Simulation summary

compound; space group; theory; cohesive energy by diffusion Monte Carlo [eV per atom]
barium strontium oxide (Ba₅SrO₆); C2/m; diffusion Monte Carlo on cohesion (with LDA's fixed nodes); 5.12
Ba2Si5N8; Pmn21; diffusion Monte Carlo on cohesion (with LDA's fixed nodes); 5.77
C₁₂TeF₁₀; P2₁; diffusion Monte Carlo on cohesion (with LDA's fixed nodes); 5.14